Computed values

With DFT (r2SCAN), we obtain for Co4 La3 Zn2 (C2/m, No. 12) a zz component of the Zn electric-field-gradient tensor in its principal axis system of 7.34 ×10²¹ V/m², a η_Q(Zn) of 0.52, a magnitude of the Zn quadrupole coupling constant of 21.7 MHz and a max. NQR freq. (Zn) of 6.20 MHz.